Calculated properties

When orthorhombic TiHfSiGe [Pmm2] is calculated with PET-OMAD-S (machine-learned potential), the unit cell volume is 130.6 Å³ and the number of formula units Z is 2.
We ran r²SCANh on rhombohedral Ba2La2MgTi3O12 [R-3m] and found that its unit cell volume (hexagonal axes) is 740.4 Å³ and its number of atoms in the cell is 60.
When rhombohedral ZnPb3Se2Te2 [R3m] is calculated with PET-MAD-S 1.6 (machine-learned potential), the unit cell volume (hexagonal axes) is 731.2 Å³, the number of atoms in the cell is 24 and the volume per atom is 30.47 Å³.
When rhombohedral SiGe [R3] is calculated with GFN1-xTB (tight binding), the unit cell volume (hexagonal axes) is 505.6 Å³ and the number of formula units Z is 12.